We ran vdW-DF3-opt2 on Tl2Cu2SnS4 in Ibam and found that its cell volume V is 813.2 Å³, its number of formula units Z is 4 and its volume per atom is 22.59 Å³.

We ran r2SCAN+D3(BJ) on MgSn2O3 in Pmm2 and found that its cell volume V (Z = 2) is 205.6 Å³.

When rock-salt LaP in Fm-3m is calculated with rSCAN, the conventional cell volume (8 atoms) is 223.2 Å³.

We ran PET-OMat-S (machine-learned potential) on Ca8Rh in Fm-3m and found that its unit cell volume (36 atoms) is 1388 Å³ and its volume per atom is 38.54 Å³.

We ran r2SCAN on Lu2Ru2Rh15 in R-3m and found that its conventional cell volume (hexagonal axes, 57 atoms) is 880.6 Å³.

When HfV2SnS8 in P2/m is calculated with HSE06+D3(BJ) (remark: doubtful: the cell isn't fully relaxed), the unit cell volume is 231.7 Å³ and the number of atoms in the cell is 12.

When Al2InGaNSb3 in Amm2 is calculated with PBEsol, the unit-cell volume (Z = 2) is 431.5 Å³.

We ran PET-OMat-S (machine-learned potential) on ordered CGe0.5Si0.5 in R3m and found that its unit cell volume (hexagonal axes, 12 atoms) is 135.8 Å³ and its volume per atom is 11.31 Å³.

We ran PBEsol on SiGe in I-4m2 and found that its volume of the conventional unit cell is 66.48 Å³ and its number of formula units Z is 2.

We ran CHGNet 0.3.0 (machine-learned potential) on AlBP2 in P-4m2 and found that its volume of the conventional unit cell is 64.05 Å³ and its number of atoms in the cell is 4.

When AuAg2In in I-4m2 is calculated with r2SCAN, the unit cell volume (Z = 2) is 146.7 Å³ and the volume per atom is 18.34 Å³.

When Mg2TiGeO6 in R3 is calculated with PBE, the cell volume (hexagonal axes) is 310.1 Å³ and the number of atoms in the cell is 30.

We ran PBEsol on ordered Cd0.6Hg0.2Zn0.2S in R3m and found that its cell volume V (hexagonal axes) is 710.8 Å³ and its number of atoms in the cell is 30.

When NbV3C2As2 in P3m1 is calculated with r2SCAN, the unit cell volume (8 atoms) is 99.44 Å³.

When Sc4SnCN2 in P3m1 is calculated with r2SCAN, the cell volume is 117.6 Å³ and the number of atoms in the cell is 8.

When Ga4PN3 in P-43m is calculated with LDA, the conventional cell volume (8 atoms) is 103.7 Å³ and the volume per atom is 12.96 Å³.

We ran r2SCAN on YRuPd2B in P4/mmm and found that its volume of the unit cell is 75.55 Å³ and its number of atoms in the cell is 5.

When ScTaO4 in P-4m2 is calculated with LDA, the unit cell volume (Z = 1) is 60.56 Å³ and the volume per atom is 10.09 Å³.

We ran PET-OMAD-S (machine-learned potential) on Pt3Cd3Ga2 in Pmm2 and found that its unit cell volume is 133.7 Å³ and its number of atoms in the cell is 8.

When NbW2 in Cmmm is calculated with PBE, the cell volume is 200.3 Å³, the number of atoms in the cell is 12 and the volume per atom is 16.69 Å³.

We ran PBEsol on Mg6La2Ge3 in P-62m and found that its unit cell volume (Z = 1) is 252.1 Å³.

When Pd5B in P21/c is calculated with revTPSS, the cell volume (24 atoms) is 323.8 Å³.

We ran MACE-MPA-0 (machine-learned potential) on In4SiO8 in C2/m and found that its volume of the conventional unit cell (Z = 2) is 354.8 Å³.

When Heusler LuNi2Sn in Fm-3m is calculated with rSCAN, the unit-cell volume is 255.8 Å³ and the number of atoms in the cell is 16.

When Ag5PS4Cl2 in Amm2 is calculated with LDA, the conventional cell volume (24 atoms) is 470.8 Å³.

When MoRh in Cmmm is calculated with PBEsol, the cell volume is 115.4 Å³ and the number of atoms in the cell is 8.

When CuSiP2 in I-42d is calculated with r2SCAN, the volume of the conventional unit cell is 283.6 Å³ and the number of formula units Z is 4.

We ran r2SCAN on TaRuRhIn in F-43m and found that its cell volume V (Z = 4) is 257.0 Å³.

When Zr2Fe3Si in P6_3/mmc is calculated with r2SCAN, the cell volume (Z = 2) is 175.6 Å³ and the volume per atom is 14.63 Å³.

We ran r2SCAN on Fe3Pt5Si in P4/mmm and found that its unit cell volume (Z = 2) is 260.6 Å³.

When ZrTiGe2 in P2/m is calculated with optB86b-vdW, the volume of the unit cell is 70.65 Å³, the number of atoms in the cell is 4 and the volume per atom is 17.66 Å³.

When V8Ga2PbSi in I4/mmm is calculated with r2SCAN, the unit cell volume is 341.2 Å³ and the number of formula units Z is 2.